Computed values

CeZn2GaAl (Imm2) was studied in AM05 (remark: doubtful: it includes the strain energy of another functional's geometry), where its formation enthalpy equals -0.38 eV per atom.